Simulation summary

We ran r2SCAN on MgTeO4 (P2_1/c) and found that its constant-volume heat capacity at 50 K is 8.4 J/(mol K), its constant-volume heat capacity at 100 K is 34.8 J/(mol K), its constant-volume heat capacity at 200 K is 79.8 J/(mol K), its constant-volume heat capacity at 298 K is 106.8 J/(mol K), its constant-volume heat capacity at 600 K is 135.6 J/(mol K) and its constant-volume heat capacity at 1000 K is 144.6 J/(mol K). When the strontium iron niobium oxide Sr4FeNbO8 (Cmmm) is calculated with r2SCAN+U, the constant-volume heat capacity at 50 K is 63 J/(mol K), the constant-volume heat capacity at 100 K is 151 J/(mol K), the constant-volume heat capacity at 200 K is 248 J/(mol K), the constant-volume heat capacity at 298 K is 290 J/(mol K), the constant-volume heat capacity at 600 K is 332 J/(mol K) and the constant-volume heat capacity at 1000 K is 343 J/(mol K). When Ge3SiO8 (P3221) is calculated with r2SCAN, the constant-volume heat capacity at 50 K is 34 J/(mol K), the constant-volume heat capacity at 100 K is 85 J/(mol K), the constant-volume heat capacity at 200 K is 156 J/(mol K), the constant-volume heat capacity at 298 K is 200 J/(mol K), the constant-volume heat capacity at 600 K is 262 J/(mol K) and the constant-volume heat capacity at 1000 K is 284 J/(mol K). We ran r2SCAN on the cobalt germanide CoGe (Pnma) and found that its constant-volume heat capacity at 50 K is 7.6 J/(mol K), its constant-volume heat capacity at 100 K is 25.4 J/(mol K), its constant-volume heat capacity at 200 K is 41.2 J/(mol K), its constant-volume heat capacity at 298 K is 45.6 J/(mol K), its constant-volume heat capacity at 600 K is 48.8 J/(mol K) and its constant-volume heat capacity at 1000 K is 49.4 J/(mol K). When Y3SbO7 (P-1) is calculated with r2SCAN, the constant-volume heat capacity at 50 K is 28 J/(mol K), the constant-volume heat capacity at 100 K is 86 J/(mol K), the constant-volume heat capacity at 200 K is 169 J/(mol K), the constant-volume heat capacity at 298 K is 213 J/(mol K), the constant-volume heat capacity at 600 K is 255 J/(mol K) and the constant-volume heat capacity at 1000 K is 267 J/(mol K). When Ag2ZrTeO6 (R-3) is calculated with r2SCAN, the constant-volume heat capacity at 50 K is 47 J/(mol K), the constant-volume heat capacity at 100 K is 102 J/(mol K), the constant-volume heat capacity at 200 K is 167 J/(mol K), the constant-volume heat capacity at 298 K is 200 J/(mol K), the constant-volume heat capacity at 600 K is 234 J/(mol K) and the constant-volume heat capacity at 1000 K is 243 J/(mol K). We ran r2SCAN+rVV10 on Bi4SnSe7 (P-3m1) and found that its constant-volume heat capacity at 50 K is 160 J/(mol K), its constant-volume heat capacity at 100 K is 248 J/(mol K), its constant-volume heat capacity at 200 K is 284 J/(mol K), its constant-volume heat capacity at 298 K is 293 J/(mol K), its constant-volume heat capacity at 600 K is 298 J/(mol K) and its constant-volume heat capacity at 1000 K is 299 J/(mol K). We ran r2SCAN on half-Heusler NbCoGe and found that its constant-volume heat capacity at 50 K is 9.3 J/(mol K), its constant-volume heat capacity at 100 K is 35.4 J/(mol K), its constant-volume heat capacity at 200 K is 60.3 J/(mol K), its constant-volume heat capacity at 298 K is 67.8 J/(mol K), its constant-volume heat capacity at 600 K is 72.9 J/(mol K) and its constant-volume heat capacity at 1000 K is 74.1 J/(mol K). When the calcium vanadium fluoride Ca4VF10 (C2/m) is calculated with r2SCAN+U, the constant-volume heat capacity at 50 K is 38 J/(mol K), the constant-volume heat capacity at 100 K is 146 J/(mol K), the constant-volume heat capacity at 200 K is 279 J/(mol K), the constant-volume heat capacity at 298 K is 326 J/(mol K), the constant-volume heat capacity at 600 K is 362 J/(mol K) and the constant-volume heat capacity at 1000 K is 369 J/(mol K). We ran r2SCAN on SrGeSeO6 (P312) and found that its constant-volume heat capacity at 50 K is 21.6 J/(mol K), its constant-volume heat capacity at 100 K is 58.5 J/(mol K), its constant-volume heat capacity at 200 K is 119.7 J/(mol K), its constant-volume heat capacity at 298 K is 158.4 J/(mol K), its constant-volume heat capacity at 600 K is 203.4 J/(mol K) and its constant-volume heat capacity at 1000 K is 216.0 J/(mol K). We ran r2SCAN+U on spinel Ni2GeO4 and found that its constant-volume heat capacity at 50 K is 10.5 J/(mol K), its constant-volume heat capacity at 100 K is 44.1 J/(mol K), its constant-volume heat capacity at 200 K is 99.4 J/(mol K), its constant-volume heat capacity at 298 K is 129.5 J/(mol K), its constant-volume heat capacity at 600 K is 160.3 J/(mol K) and its constant-volume heat capacity at 1000 K is 169.4 J/(mol K). We ran r2SCAN+U on FeHfSbO6 (P4_2nm) and found that its constant-volume heat capacity at 50 K is 20.7 J/(mol K), its constant-volume heat capacity at 100 K is 63.0 J/(mol K), its constant-volume heat capacity at 200 K is 130.5 J/(mol K), its constant-volume heat capacity at 298 K is 168.3 J/(mol K), its constant-volume heat capacity at 600 K is 207.0 J/(mol K) and its constant-volume heat capacity at 1000 K is 217.8 J/(mol K). When the iron gallium iridium oxide FeGaIrO6 (P-31c) is calculated with r2SCAN+U, the constant-volume heat capacity at 50 K is 18.9 J/(mol K), the constant-volume heat capacity at 100 K is 59.4 J/(mol K), the constant-volume heat capacity at 200 K is 127.8 J/(mol K), the constant-volume heat capacity at 298 K is 166.5 J/(mol K), the constant-volume heat capacity at 600 K is 207.0 J/(mol K) and the constant-volume heat capacity at 1000 K is 217.8 J/(mol K). When the iron vanadium fluoride FeVF6 (R-3) is calculated with r2SCAN+U, the constant-volume heat capacity at 50 K is 24.8 J/(mol K), the constant-volume heat capacity at 100 K is 74.4 J/(mol K), the constant-volume heat capacity at 200 K is 136.8 J/(mol K), the constant-volume heat capacity at 298 K is 164.8 J/(mol K), the constant-volume heat capacity at 600 K is 189.6 J/(mol K) and the constant-volume heat capacity at 1000 K is 196.0 J/(mol K). We ran r2SCAN on Tb2O(SeO3)2 (P42/ncm) and found that its constant-volume heat capacity at 50 K is 41 J/(mol K), its constant-volume heat capacity at 100 K is 99 J/(mol K), its constant-volume heat capacity at 200 K is 173 J/(mol K), its constant-volume heat capacity at 298 K is 211 J/(mol K), its constant-volume heat capacity at 600 K is 254 J/(mol K) and its constant-volume heat capacity at 1000 K is 266 J/(mol K). When ZrP2S6 (P4_2/m) is calculated with r2SCAN, the constant-volume heat capacity at 50 K is 45.9 J/(mol K), the constant-volume heat capacity at 100 K is 101.7 J/(mol K), the constant-volume heat capacity at 200 K is 162.0 J/(mol K), the constant-volume heat capacity at 298 K is 189.0 J/(mol K), the constant-volume heat capacity at 600 K is 214.2 J/(mol K) and the constant-volume heat capacity at 1000 K is 220.5 J/(mol K). When the cesium chromium oxide Cs6Cr2O7 (P2_1/c) is calculated with r2SCAN+U, the constant-volume heat capacity at 50 K is 148 J/(mol K), the constant-volume heat capacity at 100 K is 226 J/(mol K), the constant-volume heat capacity at 200 K is 292 J/(mol K), the constant-volume heat capacity at 298 K is 322 J/(mol K), the constant-volume heat capacity at 600 K is 357 J/(mol K) and the constant-volume heat capacity at 1000 K is 368 J/(mol K). We ran r2SCAN on orthorhombic Cu2CdGeSe4 and found that its constant-volume heat capacity at 50 K is 76.0 J/(mol K), its constant-volume heat capacity at 100 K is 139.2 J/(mol K), its constant-volume heat capacity at 200 K is 180.0 J/(mol K), its constant-volume heat capacity at 298 K is 190.4 J/(mol K), its constant-volume heat capacity at 600 K is 196.8 J/(mol K) and its constant-volume heat capacity at 1000 K is 198.4 J/(mol K). We ran r2SCAN+rVV10 on the titanium chloride TiCl4 (P2_1/c) and found that its constant-volume heat capacity at 50 K is 55.0 J/(mol K), its constant-volume heat capacity at 100 K is 80.5 J/(mol K), its constant-volume heat capacity at 200 K is 102.0 J/(mol K), its constant-volume heat capacity at 298 K is 112.0 J/(mol K), its constant-volume heat capacity at 600 K is 121.0 J/(mol K) and its constant-volume heat capacity at 1000 K is 123.5 J/(mol K). We ran r2SCAN on Pb2Cu(BO3)2 (P21/c) and found that its constant-volume heat capacity at 50 K is 53 J/(mol K), its constant-volume heat capacity at 100 K is 101 J/(mol K), its constant-volume heat capacity at 200 K is 157 J/(mol K), its constant-volume heat capacity at 298 K is 190 J/(mol K), its constant-volume heat capacity at 600 K is 240 J/(mol K) and its constant-volume heat capacity at 1000 K is 260 J/(mol K). When the copper iron selenide CuFeSe2 (P-42m) is calculated with r2SCAN, the constant-volume heat capacity at 50 K is 34.0 J/(mol K), the constant-volume heat capacity at 100 K is 66.4 J/(mol K), the constant-volume heat capacity at 200 K is 88.8 J/(mol K), the constant-volume heat capacity at 298 K is 94.4 J/(mol K), the constant-volume heat capacity at 600 K is 98.4 J/(mol K) and the constant-volume heat capacity at 1000 K is 99.2 J/(mol K). When the chromium tin iridium oxide CrSnIrO6 (P4_2nm) is calculated with r2SCAN+U, the constant-volume heat capacity at 50 K is 15.3 J/(mol K), the constant-volume heat capacity at 100 K is 54.0 J/(mol K), the constant-volume heat capacity at 200 K is 120.6 J/(mol K), the constant-volume heat capacity at 298 K is 160.2 J/(mol K), the constant-volume heat capacity at 600 K is 204.3 J/(mol K) and the constant-volume heat capacity at 1000 K is 216.9 J/(mol K). We ran r2SCAN+rVV10 on Cu2HgSnTe2Se2 (C2) and found that its constant-volume heat capacity at 50 K is 91.2 J/(mol K), its constant-volume heat capacity at 100 K is 152.0 J/(mol K), its constant-volume heat capacity at 200 K is 184.8 J/(mol K), its constant-volume heat capacity at 298 K is 192.8 J/(mol K), its constant-volume heat capacity at 600 K is 197.6 J/(mol K) and its constant-volume heat capacity at 1000 K is 199.2 J/(mol K). We ran r2SCAN+rVV10 on Bi2Se3 (P21/m) and found that its constant-volume heat capacity at 50 K is 66.0 J/(mol K), its constant-volume heat capacity at 100 K is 102.5 J/(mol K), its constant-volume heat capacity at 200 K is 118.5 J/(mol K), its constant-volume heat capacity at 298 K is 122.0 J/(mol K), its constant-volume heat capacity at 600 K is 124.0 J/(mol K) and its constant-volume heat capacity at 1000 K is 124.5 J/(mol K). As measured, Bi2Se3 (R-3m) has a heat capacity of 132.6 J/(mol K) (single crystal, 298.15 K, low-temperature calorimetry).